Measurements on K2MnF4 (tetragonal, I4/mmm, 14 atoms per cell) yield a cell volume of 230.7 Å³.